Computed values

At the r²SCAN+rVV10 level, CoAl2Te4 [No. 164] shows a conventional cell volume of 196.9 Å³, a number of formula units Z of 1 and a volume per atom of 28.13 Å³. According to GGA-PBEsol, Ga2Al2N3As [Pm] has a conventional cell volume of 106.9 Å³ and a number of formula units Z of 1. According to SevenNet-0 (machine-learned potential), Rb2VPAs [Immm] has a conventional cell volume (Z = 2) of 270.5 Å³ and a volume per atom of 27.05 Å³. At the HSE level, In2GeTe [No. 122] shows a conventional cell volume (16 atoms) of 524.2 Å³. According to r²SCAN, HfPtP2Cl2 [P2/m] has a conventional cell volume (Z = 1) of 124.5 Å³. According to r²SCAN, Zr3Pt4P4 [No. 121] has a conventional cell volume of 427.8 Å³ and a number of formula units Z of 2. According to LDA, ScBiSb2Se6 [No. 8] has a conventional cell volume of 509.6 Å³ and a number of atoms in the cell of 20. According to PET-OMat-S (machine-learned potential), Y5ScN4 [No. 12] has a conventional cell volume of 353.7 Å³, a number of atoms in the cell of 20 and a volume per atom of 17.69 Å³. At the GGA-PBE level, Pb3Al [No. 187] shows a conventional cell volume (4 atoms) of 115.0 Å³. According to GGA-PBEsol, Cs2Nb3Sn5I [No. 187] has a conventional cell volume (Z = 1) of 391.5 Å³. According to r²SCAN+SOC, Cs2RbNa3As2 [No. 166] has a conventional cell volume (hexagonal axes) of 965.4 Å³ and a number of formula units Z of 3. According to GGA-PBEsol, Sr2Zn3Ga4Pb [No. 115] has a conventional cell volume (10 atoms) of 214.6 Å³ and a volume per atom of 21.46 Å³. According to LDA, BaS [No. 194] has a conventional cell volume of 122.7 Å³ and a number of formula units Z of 2. At the SevenNet-l3i5 (machine-learned potential) level, Cu2Ga2O5 [No. 160] shows a conventional cell volume (hexagonal axes) of 304.5 Å³, a number of atoms in the cell of 27 and a volume per atom of 11.28 Å³. At the PET-MAD-S 1.6 (machine-learned potential) level, PbSi5C3Ge3 [P3m1] shows a conventional cell volume of 190.1 Å³ and a number of atoms in the cell of 12. According to r²SCAN+rVV10, Ga2PAs [No. 156] has a conventional cell volume of 255.1 Å³ and a number of formula units Z of 3. According to Stillinger-Weber (force field), Cd3S2Se [No. 160] has a conventional cell volume (hexagonal axes) of 463.7 Å³ and a number of formula units Z of 3. At the PBE+D3 level, cubic Ag2O [Pn-3m] shows a conventional cell volume of 110.8 Å³, a number of formula units Z of 2 and a volume per atom of 18.47 Å³. According to r²SCAN, Ac2CdZrO6 [No. 14] has a conventional cell volume of 302.6 Å³ and a number of formula units Z of 2. At the SevenNet-0 (machine-learned potential) level, Ag6Al [No. 148] shows a conventional cell volume (hexagonal axes, Z = 3) of 369.8 Å³ and a volume per atom of 17.61 Å³. At the SCAN level, IrCuAl [No. 69] (remark: doubtful: it relaxed to a cell whose proportions differ from the given one's by over 8%) shows a conventional cell volume (Z = 8) of 317.8 Å³. At the r²SCAN level, Fe7Sn [No. 229] shows a conventional cell volume of 205.0 Å³ and a number of formula units Z of 2. According to r²SCAN+U, Cu3Ni(OH)6Cl2 [No. 166] has a conventional cell volume (hexagonal axes) of 561.1 Å³, a number of atoms in the cell of 54 and a volume per atom of 10.39 Å³. At the r²SCAN level, Ti4Os7IrSi4 [No. 215] shows a conventional cell volume (Z = 1) of 216.6 Å³.